Calculated properties

RbAlPH [P6_3mc, no. 186]; LDA; volume of the conventional unit cell (Z = 2) 164.6 Å³
hexagonal CoO; r2SCAN+U; volume of the conventional unit cell 47.76 Å³; number of formula units Z 2; volume per atom 11.94 Å³
SrFeB [P4/nmm, no. 129]; PET-OMat-S (machine-learned potential); conventional cell volume 122.9 Å³; number of formula units Z 2
tetragonal BaWO4; r2SCAN, at 300 K with vibrations; unit cell volume 409.4 Å³; number of formula units Z 4
La3CBi [Pnma, no. 62]; r2SCAN+rVV10; cell volume V 563.4 Å³; number of atoms in the cell 20
Ag2HgI4 [I-42m, no. 121]; HSE; unit-cell volume (14 atoms) 559.9 Å³
TiMoC2 [C2/m, no. 12]; r²SCAN; volume of the unit cell 163.2 Å³; number of atoms in the cell 16
W3NiZn2C [Fd-3m, no. 227]; r²SCAN; volume of the unit cell 1402 Å³; number of atoms in the cell 112; volume per atom 12.52 Å³
Cu3AgCl4 [P-43m, no. 215]; GGA-PBEsol; volume of the unit cell 160.8 Å³; number of atoms in the cell 8
Pd3NiSi2 [P-4m2, no. 115]; HSE; conventional cell volume 86.86 Å³; number of atoms in the cell 6
InBr3 [C2/m]; revPBE+D3; conventional cell volume 493.6 Å³; number of formula units Z 4
LaZnGa2Al4 [P4/mmm, no. 123]; GGA-PBEsol; unit cell volume 151.6 Å³; number of formula units Z 1; volume per atom 18.95 Å³